First-principles data

Compound & Symmetry & Case & Method & Minimum B–B separation [angstrom] \\
\hline
Ta2Mo2Si2BC5 & No. 8 & two dopants in close proximity & r2SCAN meta-GGA & 3.131 \\